DFT results

When Na2PdCrF7 (Imma) is calculated with PBE+U (remark: another spin order may be lower), the magnetic moment per formula unit is 1.00 μB. When NiCr2O7 (nickel dichromate) (Pnma) is calculated with r2SCAN+U (remark: the magnetic order is undecided), the magnetic moment per formula unit is 2.0 μB. We ran r²SCAN on ZrHg7 (Fm-3m) and found that its magnetic moment per formula unit is 1.93 μB. We ran r²SCAN on K2IrH6 (Fm-3m) and found that its magnetic moment per formula unit is 1.00 μB. We ran PBE on Ba2La2Bi3 (I213) and found that its magnetic moment per formula unit is 0.87 μB. We ran revPBE+D3 on alpha-iron(III) oxide (remark: in its own antiferromagnetic order) and found that its magnetic moment per formula unit is 0.00 μB. When SrLa2NiTe5 (P21/m) is calculated with r²SCAN (remark: the magnetic order is undecided), the magnetic moment per formula unit is 0.00 μB. When Th2Fe12Co3Ga2 (R-3m) is calculated with r²SCAN, the magnetic moment per formula unit is 34.44 μB. When ZrTi2Ga5 (I4/mmm) is calculated with r²SCAN, the magnetic moment per formula unit is 0.00 μB. When Mn3As2 (P-3m1) is calculated with r²SCAN, the magnetic moment per formula unit is 0.00 μB. When CuIn5Te8 (P-42m) is calculated with r2SCAN+rVV10, the magnetic moment per formula unit is 0.00 μB. When KTl2PuCl6 (P21/c) is calculated with r2SCAN+U, the magnetic moment per formula unit is 5.0 μB. We ran PBE on rhombohedral sodium nickelate (remark: another spin order may be lower) and found that its magnetic moment per formula unit is 1.0 μB. When Cu3MnO4 (Pnnm) is calculated with r²SCAN (remark: the magnetic order is undecided), the magnetic moment per formula unit is 2.0 μB. When GdScSi (I4/mmm) is calculated with PBE, the magnetic moment per formula unit is 7.88 μB. We ran r2SCAN+rVV10 on Ca3InAs3 (Pnma) and found that its magnetic moment per formula unit is 0.00 μB.